First-principles data

Task: estimate the PET-MAD-S 1.6 (machine-learned potential) result for ZrHfBa2Sb4 (space group P2/m).
Answer: unit cell volume 259.1 Å³ and number of formula units Z 1

Task: estimate the DFT (PBEsol) result for Si2GeO6 (space group C2).
Answer: cell volume 235.2 Å³ and number of formula units Z 2

Task: estimate the r²SCAN+D4 result for AlB3N4 (space group Imm2).
Answer: unit cell volume (16 atoms) 158.9 Å³

Task: estimate the r²SCAN+rVV10 result for LiAsF6 (space group Fm-3m).
Answer: volume of the conventional unit cell (32 atoms) 413.4 Å³

Q: What does r2SCAN meta-GGA give for Au5Ge (space group Cmmm)?
A: The unit cell volume (Z = 2) is 214.9 Å³.

Q: What does r²SCAN+U give for wolframite-type iron vanadate (space group P2/c)?
A: The unit cell volume (Z = 2) is 119.0 Å³.

Task: estimate the vdW-DF2 result for Ca6Sb3Br2Cl (space group P31m).
Answer: unit cell volume 449.0 Å³ and number of atoms in the cell 12

Task: estimate the r²SCAN+rVV10 result for CuNiIn2 (space group P4/mmm).
Answer: unit-cell volume (4 atoms) 62.35 Å³